Crystal; Symmetry; Theory; Result
CuScCl4; C2/c; r2SCAN+SOC; "spin-orbit-induced spin splitting in the valence band 0.00 meV; linear-in-k valence-band spin-splitting parameter 0.00 eV Å; magnitude of the conduction-band spin splitting 0.00 meV; spin-splitting coefficient α for conduction electrons 0.00 eV Å"
RbPb2LaBr8; #10; r2SCAN+SOC; "spin-orbit-induced spin splitting in the valence band 0.00 meV; linear-in-k valence-band spin-splitting parameter 0.00 eV Å; magnitude of the conduction-band spin splitting 0.00 meV; spin-splitting coefficient α for conduction electrons 0.00 eV Å"
SrInSnH; P3m1; r2SCAN+SOC; "spin-orbit-induced spin splitting in the valence band 0.00 meV; magnitude of the conduction-band spin splitting 15 meV"
Ca8AuBi5; #82; r2SCAN+SOC; "spin-orbit-induced spin splitting in the valence band 20 meV; linear-in-k valence-band spin-splitting parameter 0.28 eV Å; magnitude of the conduction-band spin splitting 360 meV"